zinc-blende GaP (space group F-43m), at 1 GPa | PET-OMat-S (machine-learned potential) | mean lattice thermal conductivity at 300 K 104.6 W/(m K) | mean lattice thermal conductivity at 300 K with a single isotope of each element 116.4 W/(m K) [experiment: GaP (F-43m): thermal conductivity 110 W/(m K) (298 K, undoped)]
NaZnAs (space group P4/nmm, No. 129), -1.5% biaxial strain in the (001) plane | PET-MAD-S 1.6+D3(BJ) (machine-learned potential) | mean lattice thermal conductivity at 300 K 3.513 W/(m K) | lattice thermal conductivity across the c axis at 300 K 4.210 W/(m K) | lattice thermal conductivity along the c axis at 300 K 2.120 W/(m K) | mean lattice thermal conductivity at 300 K with a single isotope of each element 3.542 W/(m K)